At the r²SCAN level, NiAs-type BeTe [P63/mmc] shows a shear modulus of 15 GPa and a Young's modulus of 41 GPa.
According to r2SCAN shifted to the HSE06 gap, triclinic K2Zn(H2P2O7)2·2H2O [P-1] has a refractive index at 589 nm (at 46° from a) of 1.51, a refractive index at 589 nm (at 52° from b) of 1.52 and a refractive index at 589 nm (at 26° from c) of 1.55.
According to r2SCAN+rVV10, rhombohedral In3Te2 [R-3m] has a density of 6.61 g/cm³, an energy above competing phases of 15 meV/atom, a cohesive energy of 2.93 eV/atom and a states at Fermi level of 0.33 per eV per atom.
At the r²SCAN level, rhombohedral Y6RuO12 [R-3] shows a formation energy of -3.28 eV per atom.